formula & space group & case & theory & frequency at 50% cumulative lattice thermal conductivity [cm⁻¹] & frequency at 90% cumulative lattice thermal conductivity [cm⁻¹] \\
\hline
Cu2Ga2SeS3 & C2, monoclinic & at T = 600 K & r²SCAN & 36 & 65 \\
NiFeTeO6 & P42nm, tetragonal & at T = 600 K & r2SCAN+U & 93 & 221 \\
BaSm2PtO5 & P4/mbm, tetragonal & at T = 300 K & r²SCAN & 62 & 298 \\
Ga4SnO8 & C2/m & at 300 K & r²SCAN & 75 & 202 \\
Cu2Ti3O8 & C2/m, monoclinic & at T = 300 K & r²SCAN & 77 & 240 \\
tetragonal bismuth oxide bromide & - & at T = 600 K & r2SCAN+rVV10 & 48 & 310 \\
Sr3TeO6 & P21/c & at 600 K & r²SCAN & 50 & 179 \\
scheelite samarium vanadate & - & at T = 300 K & r²SCAN & 65 & 214 \\
Na3InCl6 & P-31c, trigonal & at T = 300 K & r2SCAN+rVV10 & 28 & 112 \\
KDyS2 & R-3m, rhombohedral & at T = 600 K & r2SCAN+rVV10 & 63 & 125 \\
PdGaF6 & P-1, triclinic & at T = 600 K & r²SCAN & 64 & 157 \\
Ti6O & P-31m, trigonal & at T = 300 K & r²SCAN & 127 & 207 \\
HoBi2O4Br & P4/mmm & at 600 K & r²SCAN & 58 & 315 \\
AgMg2GaS4 & I-42m, tetragonal & at T = 300 K & r²SCAN & 33 & 144 \\
TeO3 & R-3c & at 600 K & r²SCAN & 107 & 184 \\
BaSr2CaSb2O & I4mm, tetragonal & at T = 600 K & r2SCAN+rVV10 & 41 & 134 \\